DFT results

Formula & Space group & Functional & Interband ε2 averaged over 800–2500 nm \\
\hline
Ba2Pd6ZnB & R-3m & r2SCAN meta-GGA & 20 \\
Y4CTe3 & Cmmm & r2SCAN+rVV10 & 10 \\